First-principles data

Calculations on Ga₂NiLa₆ (P6̄2m, #189) with DFT (r2SCAN) yield a volume of the unit cell of 258.4 Å³ and a number of atoms in the cell of 9.